First-principles data

[r²SCAN with HSE06 band edges] w-indium nitride, Hᵢ, in the growth that favours it most: midgap formation energy = 0.22 eV
[r²SCAN with HSE06 band edges] AgMoO₂(PO₄) [P2₁/c, #14], F_O, site 4e at 0.04 0.16 0.76, in the growth that favours it most: midgap formation energy = -0.13 eV
[r²SCAN with HSE06 band edges] La₂NBr₂F [Ibam, #72], Va_N, in the growth that favours it most (remark: further charges may be stable): midgap formation energy = -1.80 eV
[r²SCAN with HSE06 band edges] Cd2SnGeP4 [I-4], Ge on Sn's site, in the growth that favours it most: midgap formation energy = 0.06 eV
[r²SCAN+rVV10 with HSE06 band edges] B1 strontium selenide, Nd_Sr, in the growth that favours it most (remark: further charges may be stable): midgap formation energy = -0.77 eV
[r²SCAN with HSE06 band edges] magnesium scandium sulfide [Fd3̄m, #227], Li_Mg, in the growth that favours it most: midgap formation energy = 0.22 eV
[r²SCAN+rVV10 with HSE06 band edges] C₂H₄CdN₈O₂ [P1̄, #2], Va_O, site 2i at 0.15 0.42 0.7, in equilibrium with the phases into which the crystal would decompose: midgap formation energy = 1.32 eV
[r²SCAN with HSE06 band edges] silver metagermanate [P2₁2₁2₁, #19], C_O, site 4a at 0.19 0.64 0.71, in equilibrium with the phases into which the crystal would decompose: midgap formation energy = 8.77 eV
[r²SCAN+rVV10 with HSE06 band edges] Ca₂Bi₂Se₅ [P3̄m1, #164], Er_Ca, in the growth that favours it most: midgap formation energy = -0.07 eV
[r²SCAN+rVV10 with HSE06 band edges] AgCu2TaSe4 [P-42m], Ag vacancy, in the growth that favours it most (remark: further charges may be stable): midgap formation energy = 0.14 eV
[r²SCAN with HSE06 band edges] Ag2SiSe3 [P21/c], N on Se's site, site 4e at 0.34 0.18 0.02, in the growth that favours it most: midgap formation energy = 1.61 eV
[r²SCAN with HSE06 band edges] Aurivillius-phase calcium bismuth tantalate [Cmc2₁, #36], La_Ca, in the growth that favours it most (remark: further charges may be stable): midgap formation energy = -0.61 eV
[r²SCAN+rVV10 with HSE06 band edges] MgCd₄Se₅ [I4̄, #82], Nd_Cd, in the growth that favours it most: midgap formation energy = 0.67 eV
[r²SCAN with HSE06 band edges] diopside (CaMgSi2O6) [C2/c], Al on Mg's site, in the growth that favours it most (remark: further charges may be stable): midgap formation energy = -0.59 eV
[r²SCAN with HSE06 band edges] Be₂SnSiAs₄ [I4̄, #82], Al_Be, site 2c at 0 0.5 0.25, in the growth that favours it most: midgap formation energy = 0.36 eV
[r²SCAN with HSE06 band edges] Mg₆CdZnO₈ [P4/mmm, #123], Zn_Mg, site 1b at 0 0 0.5, in the growth that favours it most: midgap formation energy = 0.21 eV
[r²SCAN with HSE06 band edges] orthorhombic BeSiN2 [Pna21], interstitial H, in the growth that favours it most: midgap formation energy = 2.45 eV
[r²SCAN+rVV10 with HSE06 band edges] BeCdSn₂As₄ [I4̄, #82], Va_Cd, in the growth that favours it most (remark: further charges may be stable): midgap formation energy = 1.62 eV
[r²SCAN+rVV10 with HSE06 band edges] barium telluride [P6₃/mmc, #194], Sb_Te, in the growth that favours it most: midgap formation energy = 0.80 eV
[r²SCAN with HSE06 band edges] γ-orthorhombic boron, Hᵢ, in the growth that favours it most: midgap formation energy = 1.82 eV
[r²SCAN with HSE06 band edges] ZnGa₂GeN₄ [I4̄2m, #121], Mg_Ga, in equilibrium with the phases into which the crystal would decompose (remark: further charges may be stable): midgap formation energy = 1.26 eV
[r²SCAN with HSE06 band edges] lanthanum copper oxysulfide [P4/nmm, #129], Zr_La, in the growth that favours it most: midgap formation energy = 1.44 eV
[r²SCAN with HSE06 band edges] bixbyite yttrium oxide, Yᵢ, in the growth that favours it most: midgap formation energy = -0.14 eV
[r²SCAN+rVV10 with HSE06 band edges] Cd2TeSe [P-4m2], F on Te's site, in the growth that favours it most: midgap formation energy = 0.90 eV